Computed values

Crystal, Space group, Case, Functional, Result
RhPd3Cu2, "P4/mmm, No. 123", -, r²SCAN, Rh 4d projected DOS at the Fermi level (states/eV per Rh atom) 1.06; Pd 4d projected DOS at the Fermi level (states/eV per Pd atom) 0.48; Cu 3d projected DOS at the Fermi level (states/eV per Cu atom) 0.21
In3Ga5Se4S4, "P3m1, No. 156", -, optB88-vdW, theoretical widest band gap in the vicinity of the Fermi level 0.721 eV; theoretical energy gap between occupied and unoccupied states 0.721 eV
Pd3AuBi2Sb6 (0001) surface, "R-3, No. 148", 11.1-Å-thick slab, r²SCAN+SOC, electronic density of states near the Fermi level (within about 0.2 eV) 0.439 states/eV per atom
Mg2Co3Ga, "R-3m, No. 166", -, MS-PBEl, V/N 14.1 Å³/atom
HfSb, P213, -, r²SCAN, average partial charge on hafnium by Bader partitioning 1.24 e; average partial charge on antimony by Bader partitioning -1.24 e
Sc5SnTe5, C2/m, -, r²SCAN+rVV10, optical absorption per unit volume of a small spherical particle in water between 400 and 700 nm 13 μm²/μm³; optical absorption per unit volume of a small spherical particle in water between 700 and 1350 nm 5.3 μm²/μm³
Ba3CaZn2, "P4/mmm, No. 123", -, r²SCAN, theoretical E_gap 0.00 eV
TiGeSe4, Cmc21, -, r²SCAN+rVV10, elastic modulus c11 126 GPa; elastic modulus c12 15.5 GPa; elastic modulus c13 16.5 GPa; elastic modulus c22 32.2 GPa; elastic modulus c23 16.2 GPa; elastic modulus c33 86.0 GPa